r2SCAN+rVV10 predicts that Zn₅Y (space group P6/mmm) has a calculated density of 7.05 g/cm3, a signed distance to the hull of all other phases (positive above) of -5 meV/atom, an E_coh of 2.47 eV/atom and a N(EF) of 0.29 per eV per atom.

r²SCAN gives LiVSe2 (space group P-3m1) a calculated density of 4.82 g/cm3, a signed distance to the hull of all other phases (positive above) of 0 meV/atom, an E_coh of 3.99 eV/atom and a N(EF) of 0.14 per eV per atom.

r2SCAN+rVV10 predicts that AgTmS₂ (space group Pmc2₁) has a volume of 25.4 A^3/atom.

r²SCAN gives PtNa₂H₄ (space group I4/mmm) a computed minimum direct energy gap of 2.53 eV.